First-principles data

We ran PBEsol on Ti8N7 in Fmmm and found that its electron-phonon-coupling-weighted log-average phonon energy is 39.9 meV, its defect-free London length λL is 60 nm, its clean-limit coherence length is 166 nm, its superconducting gap variation over the Fermi surface is 51 % and its λ⟨ω²⟩ is 1060 meV².